Calculated properties

Ce2PdSi3 in P6/mmm, No. 191 was studied in r2SCAN, where its unit cell volume equals 252.4 Å³, its number of atoms in the cell equals 12 and its volume per atom equals 21.03 Å³.
Ge4InKS4Se6 in C2221, No. 20 was studied in r2SCAN+rVV10, where its unit cell volume equals 1884 Å³ and its number of formula units Z equals 4.
CoF4Rb2 in I4/mmm, No. 139 was studied in r2SCAN+U, where its unit cell volume (14 atoms) equals 234.6 Å³.
Within HSE06, Ag4BaMg2Sr5 in I4/mmm, No. 139 is found to have a unit cell volume (24 atoms) of 812.2 Å³.
Within r2SCAN, PdCr2O6 in Pnnm is found to have a unit cell volume (Z = 2) of 184.3 Å³.
GeNb3Si2Ti3 in P-62m, No. 189 was studied in r2SCAN, where its unit cell volume (Z = 1) equals 144.5 Å³.
PtAl in P4/mmm was studied in MEAM (force field) (remark: doubtful: it relaxed to a cell whose proportions differ from the given one's by over 8%), where its unit cell volume (Z = 1) equals 28.05 Å³.
Within PBE0, C4K2N4Pd in I41/amd, No. 141 is found to have a unit cell volume of 858.0 Å³ and a number of atoms in the cell of 44.
Within HSEsol, GaIn15Se16Te8 in Cm, No. 8 is found to have a unit cell volume of 2698 Å³, a number of formula units Z of 2 and a volume per atom of 33.73 Å³.
BiSbO3 in Cc was studied in r2SCAN+rVV10, where its unit cell volume equals 332.0 Å³ and its number of atoms in the cell equals 20.
Within vdW-DF2, alpha-Hg3K2S8Sn2 is found to have a unit cell volume (Z = 4) of 1835 Å³ and a volume per atom of 30.58 Å³.
Within GFN1-xTB (tight binding), As3Ga4P in Amm2, No. 38 is found to have a unit cell volume of 377.7 Å³ and a number of formula units Z of 2.
Within TPSS, Li2SiTe3 in Imm2, No. 44 is found to have a unit cell volume (Z = 2) of 358.1 Å³ and a volume per atom of 29.84 Å³.
Zn4Fe4CrRh3O16 in C2/m was studied in HSE06, where its unit cell volume equals 600.9 Å³ and its number of atoms in the cell equals 56.
CoNi2Si3V3 in P3m1, No. 156 was studied in r2SCAN+rVV10, where its unit cell volume equals 119.7 Å³, its number of atoms in the cell equals 9 and its volume per atom equals 13.30 Å³.
Within PBEsol, BaEuO6V2 in P4/mmm, No. 123 is found to have a unit cell volume of 114.6 Å³ and a number of formula units Z of 1.
Within PBE, Bi2KO6Ta in P4mm, No. 99 is found to have a unit cell volume (10 atoms) of 152.7 Å³ and a volume per atom of 15.27 Å³.
Within EAM (force field), Mo2Ta5 in C2/m, No. 12 is found to have a unit cell volume of 241.9 Å³ and a number of atoms in the cell of 14.
V2FeSi in Fm-3m was studied in PBEsol (remark: not the ground state), where its unit cell volume equals 194.7 Å³ and its number of atoms in the cell equals 16.
Within PBEsol, fcc Ti is found to have a unit cell volume (4 atoms) of 66.34 Å³.
Within PBEsol, InNi2O6Ti in R3, No. 146 is found to have a unit cell volume (hexagonal axes) of 306.1 Å³, a number of atoms in the cell of 30 and a volume per atom of 10.20 Å³.
Within PBEsol, Pd4PtRh in C2/m, No. 12 is found to have a unit cell volume (24 atoms) of 348.2 Å³.
Within r2SCAN, O4TiTl4 in I-4, No. 82 is found to have a unit cell volume of 386.3 Å³, a number of atoms in the cell of 18 and a volume per atom of 21.46 Å³.
BrClNa2Rb2Sb2Sn2 in R3m, No. 160 was studied in HSE06+D3, where its unit cell volume (hexagonal axes, 30 atoms) equals 942.6 Å³.